First-principles data

| Compound | Space group | System | Theory | Remark | Result | experimental value |
|---|---|---|---|---|---|---|
| La3YIr8 | R3m | - | DFT (r2SCAN) | - | per-atom electron population of the occupied Ir(5d) states 7.9; Ir 5d-band center vs. EF (occupied states) -2.78 eV | - |
| Ba5Si8O21 | C2/c | point defect V(O)⁰, Wyckoff 4e, x = 0, y = 0.95, z = 0.25, oxygen-rich growth conditions | DFT (r2SCAN) | - | ΔEf without atomic relaxation 6.69 eV; total moment difference (final − initial) 0.0 μ_B | - |
| VMn2Al | Fm-3m | - | DFT (r2SCAN) | doubtful | D_calc 5.623 g/cm3; ⟨dNN⟩ 2.621 angstrom; lattice parameter a 6.054 angstrom; mean distance d_avg of the 8 nearest atoms from the Mn site 2.621 angstrom | a = 5.875 Å (L21) |
| Ba2PdAmO6 | Fm-3m | - | DFT (r2SCAN) | - | E_f -2.37 eV/atom | - |
| Ag2GaGeSe4 | I-4 | - | r²SCAN+rVV10 | - | silver 4d density of states at the Fermi energy per eV per silver atom 0.095; gallium 4s density of states at the Fermi energy per eV per gallium atom 0.052; gallium 4p density of states at the Fermi energy per eV per gallium atom 0.13; germanium 4s density of states at the Fermi energy per eV per germanium atom 0.89; germanium 4p density of states at the Fermi energy per eV per germanium atom 0.036; selenium 4p density of states at the Fermi energy per eV per selenium atom 0.61 | - |
| In2Al3As3P2 | R3m | - | DFT (r2SCAN) | - | cell volume per atom 24.0 Å³ per atom | - |
| SrSnS2F | P4/nmm | neutral Sn vacancy, 40-atom cell, from the pure elements | hybrid DFT (HSE06) | doubtful: it includes the strain energy of another functional's geometry | formation enthalpy 2.60 eV | - |
| CsHf2Rh8Sb2 | P4/mmm | - | DFT (r2SCAN) | - | D_calc 10.01 g/cm3; E_hull (compound itself excluded from the hull) 37 meV atom⁻¹; E_coh 5.44 eV/atom; N(EF) 0.64 per eV per atom | - |
| Ba5Si2N6 | C2/c | - | DFT (r2SCAN) | - | E_f -1.08 eV/atom | - |
| SrBi2B4O10 | P-1 | - | DFT (r2SCAN) | - | average electron effective mass 3.70 m0 | - |
| AgMgInF6 | P42nm | - | DFT (r2SCAN) | - | average electron effective mass 0.53 m0 | - |
| MgSnN2 | I-42d | - | DFT (r2SCAN) | - | Vzz(Mg) 0.30 ×10²¹ V/m²; asymmetry parameter η of the Mg EFG tensor 0.00; size of the Mg NMR quadrupolar coupling CQ 1.43 MHz; highest ν_NQR(Mg) 0.430 MHz; Vzz(Sn) -1.44 ×10²¹ V/m²; asymmetry parameter η of the Sn EFG tensor 0.00 | - |
| CsWCl6 | C2/c | - | r²SCAN+U+rVV10 | - | one-dimensional rms displacement of Cs atoms at 0 K 0.051 angstrom; one-dimensional rms displacement of W atoms at 0 K 0.038 angstrom; one-dimensional rms displacement of Cl atoms at 0 K 0.064 angstrom | - |
| Mg2Ni7 | C2/m | - | PBEsol+DMFT at 600 K with a fixed double counting | - | proportion of states on the magnetic ions at the poorer edge of the DMFT band gap, defined as 0 if the gap is absent or set by a broad band 0.00 % | - |
| GdCr4Al8 | I4/mmm | 155Gd Mössbauer effect | DFT (r2SCAN) | - | δ(Gd) relative to the SmPd3 source 0.51 mm/s; quadrupolar coupling constant at the Gd nucleus 4.29 mm/s; Vzz(Gd) 9.75 ×10²¹ V/m²; asymmetry parameter η of the Gd EFG tensor 0.00 | - |
| CrCm6Ge2S14 | P1 | - | DFT (r2SCAN) | - | cell volume per atom 22.0 Å³ per atom | - |